| Formula | Symmetry | Functional | Result |
|---|---|---|---|
| La6CrSn2S14 | P1, #1 | DFT (r2SCAN) | Cr-projected spin moment magnitude from a calculation with spin-orbit coupling 3.38 μ_B |
| CaRu4B4 | P42/n, #86 | DFT (r2SCAN) | ε2^inter(3 eV) 18; ε2^inter(5 eV) 8.6 |